When CaIrP (Pmc21) is calculated with r2SCAN, the dip position in the reflection spectrum is 580 nm and the minimum reflectance of the dip is 37 %. We ran r2SCAN+U and HSE06 on La2FeGeO6 (P-1) and found that its static relative permittivity is 26.3. We ran r2SCAN on MgIrZnSi (P-3m1) and found that its resistivity–mean free path product along the worst axis is 541 ×10⁻¹⁶ Ω m². When RbMgAsBr5Cl (P1) is calculated with HSE06, the V/N is 34.8 Å^3/atom. We ran r2SCAN+rVV10 on ZrSe5 (Cmcm) (remark: has imaginary modes; may be too low, without LO-TO splitting) and found that its highest phonon frequency ω_max is 311 1/cm. We ran r2SCAN on MgPt2Al9 (I41/amd) and found that its mean Bader basin volume V_Bader of Mg is 8.6 Å3, its mean Bader basin volume V_Bader of Pt is 36.7 Å3 and its mean Bader basin volume V_Bader of Al is 13.1 Å3. When TiPb (Cmcm) is calculated with HISS, the minimum optical phonon frequency ω_min at the Γ point (imaginary modes negative) is -39.41 1/cm. We ran r2SCAN+U on Ra2CuTeO6 (C2/m) and found that its ΔHf is -2.03 eV/atom. We ran r2SCAN+rVV10 on C20H22N4O6S2 (P-1) and found that its Vzz at the S nucleus is -20.4 ×10²¹ V/m², its S quadrupolar asymmetry parameter ηQ is 0.40, its modulus of the sulfur nuclear quadrupole coupling e²Qq/h is 34.2 MHz and its highest pure quadrupole resonance frequency of sulfur is 17.6 MHz. When AgZn2Al (Pmmm) is calculated with r2SCAN, the width of the hyperbolic frequency range is 0.00 eV and the ⟨ε2^inter⟩ (800–2500 nm) is 60. When Gd3InN (Pm-3m) is calculated with r2SCAN, the ε2^inter(0.5 eV) is 4.8, the ε2^inter(0.75 eV) is 8.4, the ε2^inter(1 eV) is 12, the ε2^inter(1.25 eV) is 16, the ε2^inter(1.5 eV) is 16 and the ε2^inter(2 eV) is 22. When CuBr2 (C2/m) is calculated with r2SCAN+rVV10, the formation energy relative to the convex hull is 0.0 meV atom⁻¹, the E_coh is 2.79 eV/atom and the calculated density is 4.93 g/cm3. As measured, CuBr2 (C2/m) has a cohesive energy of 2.27 eV per atom (heats of formation) and a density of 4.77 g/cm³ (monoclinic). When Sn vacancy in Zn2Sn2As3P (C2) (in the growth that favours it most) is calculated with r2SCAN+rVV10 with HSE06 band edges, the formation energy (EF = Eg/2) is 1.84 eV. We ran r2SCAN on Y4ScSe5 (I4/m) and found that its T_lum (film thickness 10 nm) is 76 %, its width of the hyperbolic frequency range is 0.00 eV and its ⟨ε2^inter⟩ (800–2500 nm) is 4.1. We ran PET-OMAD-S+D3(BJ) (machine-learned potential) on Ca2PbCl6 (P-31m) (+1.5% biaxial strain in the (0001) plane) and found that its energy relative to the unstrained structure is 1.624 meV atom⁻¹ and its mean biaxial stress (tension positive) is 0.644 GPa. When a dilute substitutional O impurity at the C site in Ca4Ni3C5 (C2/m) is calculated with r2SCAN, the ΔH_sol at saturation is 3.30 eV and the misfit volume ΔV is 0.4 Å³ per solute atom.